{"formula": "AuNi2Pd9", "sg": "#123", "xc": "r²SCAN-L", "remark": "another spin order may be lower", "net moment [μB/formula unit]": 4.09}
{"formula": "AlNb6As", "sg": "#200", "xc": "r²SCAN", "remark": "the magnetic order is undecided", "total spin moment [μB per formula unit]": 0.54}
{"formula": "cobalt arsenic sulfide", "sg": "#31", "xc": "r²SCAN", "magnetic moment [μB/formula unit]": 0.00}
{"formula": "MnIr2Al8", "sg": "Immm", "xc": "r²SCAN", "magnetic moment [μB per formula unit]": 0.00}
{"formula": "chromium mononitride", "sg": "#139", "xc": "PW91", "total spin moment [μB per formula unit]": 0.00}
{"formula": "UThTl2O6", "sg": "#225", "xc": "r²SCAN+U", "total magnetization [μB per formula unit]": 0.00}
{"formula": "Be2Ir2Mg", "sg": "#127", "xc": "r²SCAN", "net magnetic moment [μB per formula unit]": 0.00}
{"formula": "LiCuVO4", "sg": "Imma", "xc": "revPBE", "remark": "it relaxed far from the starting structure; in its own antiferromagnetic order", "magnetic moment [μB/formula unit]": 0.00}
{"formula": "Fe2Co2Al", "sg": "R-3m", "xc": "HSE06", "total magnetization [μB per formula unit]": 8.87}
{"formula": "cadmium carbodiimide", "sg": "#166", "xc": "r²SCAN", "total spin moment per formula unit [μB]": 0.00}
{"formula": "Zn9CuNi12CsAs2", "sg": "#123", "xc": "r²SCAN", "remark": "the magnetic order is undecided", "total magnetic moment [μB/formula unit]": 0.51}
{"formula": "Fe2Cu2AsSb", "sg": "#99", "xc": "PBEsol", "remark": "another spin order may be lower", "magnetic moment per formula unit [μB]": 4.55}
{"formula": "Cu2V2O7", "sg": "C2/m", "xc": "PBE", "total magnetization [μB per formula unit]": 0.00}
{"formula": "Al2Zn2Eu", "sg": "#139", "xc": "r²SCAN", "total spin moment [μB/formula unit]": 0.00}
{"formula": "h-yttrium indate", "xc": "r²SCAN+rVV10", "magnetic moment [μB/formula unit]": 0.00}
{"formula": "Pd3CoNaCs2Te6", "sg": "#166", "xc": "r²SCAN", "total spin moment [μB/formula unit]": 0.00}
{"formula": "Cr4In2O9", "sg": "#55", "xc": "r²SCAN", "remark": "another spin order may be lower", "magnetic moment per formula unit [μB]": 9.99}
{"formula": "Zr7MnBa16O32", "sg": "#123", "xc": "r²SCAN0", "remark": "the magnetic order is undecided", "magnetic moment [μB per formula unit]": 3.00}
{"formula": "GaMnSi", "sg": "#129", "xc": "r²SCAN", "total magnetization [μB per formula unit]": 0.00}
{"formula": "Al2Th", "sg": "#227", "xc": "r²SCAN", "total magnetization [μB per formula unit]": 0.00}
{"formula": "CdBaO2", "sg": "#152", "xc": "r²SCAN", "magnetic moment [μB per formula unit]": 0.00}
{"formula": "CaBa3O4", "sg": "#38", "xc": "r²SCAN", "total magnetization [μB per formula unit]": 0.00}
{"formula": "UAuBaTe3", "sg": "#63", "xc": "r²SCAN+rVV10", "magnetic moment per formula unit [μB]": 3.0}
{"formula": "Mo2CuLi2O8", "sg": "#2", "xc": "r²SCAN", "remark": "another spin order may be lower", "magnetic moment [μB per formula unit]": 1.00}
{"formula": "Pd8P", "sg": "#129", "xc": "r²SCAN", "remark": "the magnetic order is undecided", "magnetic moment per formula unit [μB]": 0.60}
{"formula": "NbTaMn2O8", "sg": "#3", "xc": "r²SCAN", "remark": "another spin order may be lower", "magnetic moment [μB/formula unit]": 8.00}
{"formula": "Zn4Ag3Mn", "sg": "#123", "xc": "r²SCAN", "total magnetic moment per formula unit [μB]": 3.71}
{"formula": "Bi2YO4Cl", "sg": "#123", "xc": "r²SCANh", "magnetic moment [μB per formula unit]": 0.00}
{"formula": "RuCoPtRh", "sg": "P4mm", "xc": "PBE", "remark": "doubtful; another spin order may be lower", "magnetic moment per formula unit [μB]": 1.44}
{"formula": "ZrNi2ZnO5", "sg": "#8", "xc": "r²SCAN+U", "magnetic moment [μB per formula unit]": 0.00}
{"formula": "Al3CoTaTi", "sg": "#38", "xc": "PBE", "remark": "another spin order may be lower", "net magnetic moment [μB/formula unit]": 0.78}
{"formula": "Cu2PuSi2", "sg": "#139", "xc": "r²SCAN", "net moment per formula unit [μB]": 0.00}